## Y2Rh3Zn (R-3m)
r2SCAN results
elastic modulus c11: 216 GPa
elastic modulus c12: 87.2 GPa
elastic modulus c13: 104 GPa
elastic modulus c33: 238 GPa
elastic modulus c44: 31.4 GPa
elastic modulus c14: 13.5 GPa

## monoclinic V2PdSe4S2 (C2/m)
r2SCAN+rVV10 results
elastic modulus c44: 17.7 GPa
elastic modulus c55: 17.2 GPa
elastic modulus c66: 12.1 GPa
elastic modulus c15: 1.3 GPa
elastic modulus c25: 5.0 GPa
elastic modulus c35: 22.1 GPa

## orthorhombic LiMnF4·H2O (Pnma)
r2SCAN+U results
elastic modulus c44: 34.2 GPa
elastic modulus c55: 45.4 GPa
elastic modulus c66: 23.2 GPa

## triclinic BaAs2Te2Se6 (P-1)
r2SCAN+rVV10 results
elastic modulus c11: 32.3 GPa
elastic modulus c12: 17.8 GPa
elastic modulus c13: 11.1 GPa
elastic modulus c22: 35.5 GPa
elastic modulus c23: 21.3 GPa
elastic modulus c33: 43.0 GPa

## hexagonal Al12Rh4Eu3 (P63/mmc)
r2SCAN results
elastic modulus c11: 224 GPa
elastic modulus c12: 71.2 GPa
elastic modulus c13: 52.1 GPa
elastic modulus c33: 220 GPa
elastic modulus c44: 73.9 GPa

## orthorhombic Pt2MgBa2 (Immm)
r2SCAN results
elastic modulus c44: 16.0 GPa
elastic modulus c55: 16.2 GPa
elastic modulus c66: 23.5 GPa

## tetragonal CuRu4Ti5 (P4/mmm)
r2SCAN results
elastic modulus c11: 385 GPa
elastic modulus c12: 119 GPa
elastic modulus c13: 138 GPa
elastic modulus c33: 302 GPa
elastic modulus c44: 88.7 GPa
elastic modulus c66: 86.1 GPa

## monoclinic Zn7Au2Ag2 (C2/m)
r2SCAN results
elastic modulus c46: -4.1 GPa

## Y3TaO7 (P-1)
r2SCAN results
elastic modulus c45: 11.8 GPa
elastic modulus c46: 0.1 GPa
elastic modulus c56: 4.3 GPa

## monoclinic Nb4CoC2S4 (P2/m)
r2SCAN results
elastic modulus c11: 282 GPa
elastic modulus c12: 82.1 GPa
elastic modulus c13: 62.1 GPa
elastic modulus c22: 305 GPa
elastic modulus c23: 73.0 GPa
elastic modulus c33: 194 GPa

## orthorhombic Bi2O5B (Cmc21)
r2SCAN results
elastic modulus c11: 174 GPa
elastic modulus c12: 84.8 GPa
elastic modulus c13: 40.1 GPa
elastic modulus c22: 186 GPa
elastic modulus c23: 33.3 GPa
elastic modulus c33: 114 GPa

## monoclinic Zr8O2N3 (C2/m)
r2SCAN results
elastic modulus c44: 126 GPa
elastic modulus c55: 106 GPa
elastic modulus c66: 108 GPa
elastic modulus c15: 13.8 GPa
elastic modulus c25: 12.1 GPa
elastic modulus c35: -11.2 GPa